{"formula": "Na2NiO3", "sg": "C2/m", "xc": "r2SCAN+U", "volume of the unit cell [Å³]": 239.0, "number of formula units Z": 4}
{"formula": "CSnPb2", "sg": "Pmn2_1", "xc": "PET-OMat-S (machine-learned potential)", "volume of the unit cell [Å³]": 229.6, "number of formula units Z": 2}
{"formula": "rutile tin dioxide", "xc": "AM05", "unit cell volume [Å³]": 74.78, "number of formula units Z": 2}
{"formula": "HfGa2MgO6", "sg": "R3", "xc": "DFT-PBEsol", "cell volume (hexagonal axes) [Å³]": 315.6, "number of formula units Z": 3}
{"formula": "BiCaBaH", "sg": "P-6m2", "xc": "DFT-HSE06", "volume of the unit cell [Å³]": 118.2, "number of formula units Z": 1, "volume per atom [Å³]": 29.55}
{"formula": "ZnPb3STeSe2", "sg": "Amm2", "xc": "r2SCAN+rVV10+SOC", "volume of the unit cell [Å³]": 457.5, "number of formula units Z": 2}
{"formula": "Fe3MnZr2", "sg": "R-3m", "xc": "DFT-r2SCAN", "unit cell volume (hexagonal axes, Z = 3) [Å³]": 272.2, "volume per atom [Å³]": 15.12}
{"formula": "NiFe5", "sg": "C2/m", "xc": "MACE-MPA-0 (machine-learned potential)", "remark": "not the ground state", "unit cell volume [Å³]": 138.7, "number of formula units Z": 2}
{"formula": "Al3Ga2P2As3", "sg": "Cm", "xc": "GFN1-xTB (tight binding)", "conventional cell volume (20 atoms) [Å³]": 443.3}
{"formula": "Co3CeB2", "sg": "P6/mmm", "xc": "DFT-r2SCAN", "unit cell volume [Å³]": 65.88, "number of atoms in the cell": 6, "volume per atom [Å³]": 10.98}
{"formula": "Sn16Zn15GeAs8P24", "sg": "P1", "xc": "r2SCANh", "unit cell volume (Z = 1) [Å³]": 1493, "volume per atom [Å³]": 23.33}
{"formula": "HfNbCN", "sg": "R3m", "xc": "r2SCAN+rVV10", "cell volume (hexagonal axes, 12 atoms) [Å³]": 137.0, "volume per atom [Å³]": 11.42}
{"formula": "Hg5SSe3Te", "sg": "Imm2", "xc": "DFT-r2SCAN", "cell volume [Å³]": 599.1, "number of formula units Z": 2}
{"formula": "cubic perovskite potassium bismuthate", "xc": "DFT-PBE", "unit cell volume (Z = 1) [Å³]": 78.46}
{"formula": "HfMoV2O8", "sg": "P2", "xc": "PET-OMat-S (machine-learned potential)", "unit cell volume [Å³]": 151.9, "number of atoms in the cell": 12, "volume per atom [Å³]": 12.66}
{"formula": "C14H18BrClN2", "sg": "P-1", "xc": "r2SCAN+rVV10", "conventional cell volume [Å³]": 686.9, "number of formula units Z": 2}
{"formula": "WVS2Se2", "sg": "P3m1", "xc": "DFT (LDA)", "remark": "doubtful", "volume of the unit cell [Å³]": 106.5, "number of atoms in the cell": 6}
{"formula": "NaRbTe", "sg": "P4/nmm", "xc": "HSE06+D3", "unit cell volume (6 atoms) [Å³]": 205.9}
{"formula": "RbKCu2O4", "sg": "Amm2", "xc": "DFT-PBEsol", "unit cell volume (16 atoms) [Å³]": 292.4}
{"formula": "MgCa3Se4", "sg": "P4/mmm", "xc": "r2SCAN+rVV10", "cell volume [Å³]": 196.1, "number of atoms in the cell": 8, "volume per atom [Å³]": 24.51}
{"formula": "Ru3CN2", "sg": "Amm2", "xc": "PET-OMat-S (machine-learned potential)", "cell volume (Z = 2) [Å³]": 129.9}
{"formula": "yttrium(III) selenide (Y2Se3)", "sg": "R-3c", "xc": "PET-MAD-S 1.6 (machine-learned potential)", "cell volume (hexagonal axes) [Å³]": 868.7, "number of atoms in the cell": 30, "volume per atom [Å³]": 28.96}
{"formula": "V2HfCaO8", "sg": "I-4", "xc": "DFT-r2SCAN", "volume of the unit cell (Z = 2) [Å³]": 266.4}
{"formula": "ZnMg5Se6", "sg": "Cm", "xc": "DFT-r2SCAN", "volume of the conventional unit cell (24 atoms) [Å³]": 616.6}